| Crystal | Space group | Theory | Remark | Result |
|---|---|---|---|---|
| Rh$_{2}$CuNiAl$_{2}$ | Cmcm, orthorhombic | GGA-PBEsol | - | unit cell volume 361.2 Å³; number of atoms in the cell 24 |
| CoAgCuAl | Pmmm, orthorhombic | EAM (force field) | doubtful: it relaxed to a cell whose proportions differ from the given one's by over 8% | unit cell volume (4 atoms) 57.75 Å³ |
| Fe$_{2}$MnNi$_{4}$ | Imm2, orthorhombic | r2SCAN meta-GGA | doubtful: it relaxed to a cell whose proportions differ from the given one's by over 8% | unit-cell volume 159.8 Å³; number of formula units Z 2; volume per atom 11.42 Å³ |
| V$_{2}$RhCo | P4/mmm, tetragonal | HISS | - | unit cell volume 48.36 Å³; number of atoms in the cell 4 |
| YAg$_{3}$OCl$_{4}$ | P4/nmm, tetragonal | r2SCAN meta-GGA | - | unit cell volume 367.4 Å³; number of formula units Z 2 |
| CaNi$_{2}$Ga | P6$_{3}$/mmc, hexagonal | r2SCAN meta-GGA | - | volume of the conventional unit cell 142.1 Å³; number of formula units Z 2; volume per atom 17.76 Å³ |
| HfTi$_{3}$Ru$_{2}$ | Amm2, orthorhombic | r2SCAN meta-GGA | - | cell volume V 192.4 Å³; number of formula units Z 2 |
| RaSrGdBiO6 | C2/c | r2SCAN meta-GGA | - | unit cell volume (Z = 4) 639.6 Å³ |
| Tl$_{7}$Ni$_{2}$F$_{11}$ | I4/mmm, tetragonal | r2SCAN+U | - | unit cell volume 735.6 Å³; number of atoms in the cell 40 |
| TiNbCAs | P-6m2 | PET-OMat-S (machine-learned potential) | - | volume of the conventional unit cell (Z = 2) 111.3 Å³ |
| DyTmCO | R3m | r2SCAN meta-GGA | - | unit cell volume (hexagonal axes) 177.5 Å³; number of formula units Z 3 |
| RbIF$_{6}$ | R$\bar{3}$m, rhombohedral | r2SCAN meta-GGA | - | volume of the unit cell (hexagonal axes, Z = 3) 416.6 Å³ |
| YTaO$_{4}$ | P$\bar{4}$m2, tetragonal | CHGNet 0.3.0 (machine-learned potential) | - | unit cell volume (6 atoms) 70.15 Å³ |
| BaCr$_{3}$O$_{6}$ | C2/m, monoclinic | r2SCAN meta-GGA | - | unit cell volume (20 atoms) 274.6 Å³ |
| ZnHg$_{2}$Te$_{3}$ | Cmc2$_{1}$, orthorhombic | Stillinger-Weber (force field) | - | cell volume (Z = 4) 763.7 Å³ |
| antifluorite Mg$_{2}$C | - | PET-MAD-S 1.6 (machine-learned potential) | - | unit cell volume 161.0 Å³; number of formula units Z 4 |